Simulation summary

At the DFT (r2SCAN) level, Be<sub>2</sub>UBa<sub>2</sub>P<sub>4</sub> (C2/m, No. 12) shows an energy above hull of 17 meV/atom, a cohesive energy of 4.44 eV/atom, a states at Fermi level of 0.16 per eV per atom, an unenhanced Sommerfeld coefficient of 3.51 mJ/(mol K²), a density of 5.32 g/cm³ and a formation energy with spin-orbit coupling of -1.040 eV/atom.

At the DFT (r2SCAN) level, Nb<sub>6</sub>ZnS<sub>8</sub> (P-3, No. 147) shows an energy above hull of 71 meV/atom, a cohesive energy of 5.40 eV/atom, a states at Fermi level of 0.35 per eV per atom, an unenhanced Sommerfeld coefficient of 12.4 mJ/(mol K²) and a density of 5.38 g/cm³.

At the DFT (r2SCAN) level, Mo<sub>3</sub>W<sub>4</sub>Nb (Pmmm, No. 47) shows an energy above hull of 28 meV/atom, a cohesive energy of 6.93 eV/atom, a states at Fermi level of 0.42 per eV per atom, an unenhanced Sommerfeld coefficient of 7.92 mJ/(mol K²), a density of 14.45 g/cm³ and a formation energy with spin-orbit coupling of -0.020 eV/atom.

According to DFT (r2SCAN), Ti2Nb6Ru (C2/m) has an energy above hull of 70 meV/atom, a cohesive energy of 6.15 eV/atom, a states at Fermi level of 1.12 per eV per atom, an unenhanced Sommerfeld coefficient of 23.76 mJ/(mol K²) and a density of 8.11 g/cm³.

At the r2SCAN+rVV10 level, UCuAg<sub>2</sub>Cl<sub>8</sub> (P2/m, No. 10) shows an energy above hull of 47 meV/atom, a cohesive energy of 3.55 eV/atom, a states at Fermi level of 0.20 per eV per atom, an unenhanced Sommerfeld coefficient of 5.5 mJ/(mol K²), a density of 4.60 g/cm³ and a formation energy with spin-orbit coupling of -1.310 eV/atom.

According to DFT (r2SCAN), Cr<sub>2</sub>LaC<sub>2</sub> (I4/mmm, No. 139) has an energy above hull of 88 meV/atom, a cohesive energy of 5.35 eV/atom, a states at Fermi level of 0.41 per eV per atom, an unenhanced Sommerfeld coefficient of 4.85 mJ/(mol K²) and a density of 6.72 g/cm³.

At the DFT (r2SCAN) level, ZnCuPdNi (F-43m, No. 216) shows an energy above hull of 81 meV/atom, a cohesive energy of 3.75 eV/atom, a states at Fermi level of 0.20 per eV per atom, an unenhanced Sommerfeld coefficient of 1.88 mJ/(mol K²) and a density of 9.82 g/cm³.

At the DFT (r2SCAN) level, Pd<sub>6</sub>Si (Cmcm, No. 63) shows an energy above hull of 44 meV/atom, a cohesive energy of 4.49 eV/atom, a states at Fermi level of 0.45 per eV per atom, an unenhanced Sommerfeld coefficient of 7.42 mJ/(mol K²) and a density of 10.71 g/cm³.

At the r2SCAN+rVV10 level, La<sub>5</sub>As<sub>4</sub>Te (C2/m, No. 12) shows an energy above hull of 0.0 meV/atom, a cohesive energy of 5.47 eV/atom, a states at Fermi level of 0.25 per eV per atom, an unenhanced Sommerfeld coefficient of 5.8 mJ/(mol K²), a density of 6.17 g/cm³ and a formation energy with spin-orbit coupling of -1.877 eV/atom.

According to DFT (r2SCAN), Zn<sub>5</sub>Cu<sub>7</sub>La (Imm2, No. 44) has an energy above hull of 69 meV/atom, a cohesive energy of 3.09 eV/atom, a states at Fermi level of 0.38 per eV per atom, an unenhanced Sommerfeld coefficient of 11.7 mJ/(mol K²) and a density of 8.12 g/cm³.

According to DFT (r2SCAN), NiSmAs (P-6m2, No. 187) has an energy above hull of 45 meV/atom, a states at Fermi level of 0.55 per eV per atom, an unenhanced Sommerfeld coefficient of 3.93 mJ/(mol K²) and a density of 8.26 g/cm³.

At the DFT (r2SCAN) level, Ir<sub>5</sub>Cr<sub>2</sub>Mo (Fmm2, No. 42) shows an energy above hull of 36 meV/atom, a cohesive energy of 6.30 eV/atom, a states at Fermi level of 0.54 per eV per atom, an unenhanced Sommerfeld coefficient of 10.24 mJ/(mol K²), a density of 17.21 g/cm³ and a formation energy with spin-orbit coupling of -0.269 eV/atom.

According to DFT (r2SCAN), Ag<sub>5</sub>Pd<sub>2</sub>Ca<sub>4</sub> (P2/m, No. 10) has an energy above hull of 51 meV/atom, a cohesive energy of 3.19 eV/atom, a states at Fermi level of 0.33 per eV per atom, an unenhanced Sommerfeld coefficient of 8.5 mJ/(mol K²) and a density of 6.03 g/cm³.

At the DFT (r2SCAN) level, Al<sub>3</sub>Pd<sub>4</sub> (R-3, No. 148) shows an energy above hull of 51 meV/atom, a cohesive energy of 4.72 eV/atom, a states at Fermi level of 0.35 per eV per atom, an unenhanced Sommerfeld coefficient of 5.88 mJ/(mol K²) and a density of 8.40 g/cm³.

At the DFT (r2SCAN) level, Al<sub>2</sub>CrTi<sub>3</sub> (Cmmm, No. 65) shows an energy above hull of 45 meV/atom, a cohesive energy of 4.41 eV/atom, a states at Fermi level of 0.28 per eV per atom, an unenhanced Sommerfeld coefficient of 4.02 mJ/(mol K²) and a density of 4.54 g/cm³.

According to DFT (r2SCAN), Al<sub>7</sub>Au<sub>3</sub>Er (R-3c, No. 167) (remark: 4f levels left out) has an energy above hull of 0.0 meV/atom, a states at Fermi level of 0.18 per eV per atom, an unenhanced Sommerfeld coefficient of 4.6 mJ/(mol K²), a density of 8.07 g/cm³ and a formation energy with spin-orbit coupling of -0.557 eV/atom.

At the DFT (r2SCAN) level, Ir<sub>2</sub>Ba<sub>2</sub>Si<sub>2</sub>B (C2/m, No. 12) shows an energy above hull of 37 meV/atom, a cohesive energy of 5.60 eV/atom, a states at Fermi level of 0.33 per eV per atom, an unenhanced Sommerfeld coefficient of 5.46 mJ/(mol K²), a density of 7.55 g/cm³ and a formation energy with spin-orbit coupling of -0.752 eV/atom.

According to DFT (r2SCAN), LaNiPtSb2 (P4/nmm) has an energy above hull of 44 meV/atom, a cohesive energy of 4.73 eV/atom, a states at Fermi level of 0.34 per eV per atom, an unenhanced Sommerfeld coefficient of 4.05 mJ/(mol K²), a density of 9.85 g/cm³ and a formation energy with spin-orbit coupling of -0.842 eV/atom.

At the DFT (r2SCAN) level, RuWNbTa (F-43m, No. 216) shows an energy above hull of 11 meV/atom, a cohesive energy of 7.42 eV/atom, a states at Fermi level of 0.31 per eV per atom, an unenhanced Sommerfeld coefficient of 2.92 mJ/(mol K²), a density of 14.27 g/cm³ and a formation energy with spin-orbit coupling of -0.251 eV/atom.

According to DFT (r2SCAN), ordered SrPt<sub>2</sub>Ge<sub>0.5</sub>Si<sub>1.5</sub> (P-4m2, No. 115) has an energy above hull of 27 meV/atom, a cohesive energy of 5.36 eV/atom, a states at Fermi level of 0.41 per eV per atom, an unenhanced Sommerfeld coefficient of 4.85 mJ/(mol K²), a density of 9.91 g/cm³ and a formation energy with spin-orbit coupling of -0.923 eV/atom.

At the r2SCAN+rVV10 level, BiSc<sub>6</sub>Sb<sub>5</sub> (C2/m, No. 12) shows an energy above hull of 2 meV/atom, a cohesive energy of 4.57 eV/atom, a states at Fermi level of 0.15 per eV per atom, an unenhanced Sommerfeld coefficient of 4.2 mJ/(mol K²), a density of 5.92 g/cm³ and a formation energy with spin-orbit coupling of -1.083 eV/atom.

At the DFT (r2SCAN) level, V2Mn3Al (Cmmm) shows an energy above hull of 3 meV/atom, a cohesive energy of 4.08 eV/atom, a states at Fermi level of 0.31 per eV per atom, an unenhanced Sommerfeld coefficient of 4.44 mJ/(mol K²) and a density of 5.94 g/cm³.

At the r2SCAN+rVV10 level, GeVSe<sub>3</sub> (P2<sub>1</sub>/m, No. 11) shows an energy above hull of 47 meV/atom, a cohesive energy of 4.02 eV/atom, a states at Fermi level of 0.08 per eV per atom, an unenhanced Sommerfeld coefficient of 1.00 mJ/(mol K²) and a density of 5.52 g/cm³.

According to DFT (r2SCAN), CoHfY<sub>2</sub> (Pnma, No. 62) has an energy above hull of 208 meV/atom, a cohesive energy of 4.83 eV/atom, a states at Fermi level of 1.06 per eV per atom, an unenhanced Sommerfeld coefficient of 9.96 mJ/(mol K²), a density of 7.30 g/cm³ and a formation energy with spin-orbit coupling of -0.002 eV/atom.

At the DFT (r2SCAN) level, In<sub>2</sub>HfSc (Cmmm, No. 65) shows an energy above hull of 21 meV/atom, a cohesive energy of 4.18 eV/atom, a states at Fermi level of 0.51 per eV per atom, an unenhanced Sommerfeld coefficient of 4.80 mJ/(mol K²), a density of 8.65 g/cm³ and a formation energy with spin-orbit coupling of -0.390 eV/atom.

At the DFT (r2SCAN) level, Au<sub>3</sub>Sr<sub>2</sub>Si (Pmm2, No. 25) shows an energy above hull of 31 meV/atom, a cohesive energy of 3.82 eV/atom, a states at Fermi level of 0.37 per eV per atom, an unenhanced Sommerfeld coefficient of 5.28 mJ/(mol K²), a density of 8.87 g/cm³ and a formation energy with spin-orbit coupling of -0.736 eV/atom.

At the DFT (r2SCAN) level, In<sub>6</sub>IrSr<sub>2</sub> (P-3m1, No. 164) shows an energy above hull of 98 meV/atom, a cohesive energy of 3.22 eV/atom, a states at Fermi level of 0.43 per eV per atom, an unenhanced Sommerfeld coefficient of 9.09 mJ/(mol K²), a density of 7.54 g/cm³ and a formation energy with spin-orbit coupling of -0.432 eV/atom.

At the DFT (r2SCAN) level, Ba4Pd2Au (I-42d) shows an energy above hull of 13 meV/atom, a cohesive energy of 3.40 eV/atom, a states at Fermi level of 0.61 per eV per atom, an unenhanced Sommerfeld coefficient of 10.01 mJ/(mol K²), a density of 6.57 g/cm³ and a formation energy with spin-orbit coupling of -0.571 eV/atom.

At the DFT (r2SCAN) level, GaRu<sub>2</sub>CoSc<sub>4</sub> (R-3m, No. 166) shows an energy above hull of 30 meV/atom, a cohesive energy of 5.09 eV/atom, a states at Fermi level of 0.53 per eV per atom, an unenhanced Sommerfeld coefficient of 9.92 mJ/(mol K²) and a density of 6.35 g/cm³.

According to DFT (r2SCAN), half-Heusler ZnNiSb has an energy above hull of 0.0 meV/atom, a cohesive energy of 3.13 eV/atom, a states at Fermi level of 0.36 per eV per atom, an unenhanced Sommerfeld coefficient of 2.55 mJ/(mol K²), a density of 8.03 g/cm³ and a formation energy with spin-orbit coupling of -0.239 eV/atom.

At the DFT (r2SCAN) level, MgPdAl2 (Cmcm) shows an energy above hull of 5 meV/atom, a cohesive energy of 3.79 eV/atom, a states at Fermi level of 0.28 per eV per atom, an unenhanced Sommerfeld coefficient of 2.64 mJ/(mol K²) and a density of 4.48 g/cm³.

According to DFT (r2SCAN), TaV2O6 (P42/mnm) has an energy above hull of 8 meV/atom, a cohesive energy of 6.65 eV/atom, a states at Fermi level of 0.33 per eV per atom, an unenhanced Sommerfeld coefficient of 7.02 mJ/(mol K²), a density of 6.64 g/cm³ and a formation energy with spin-orbit coupling of -2.833 eV/atom.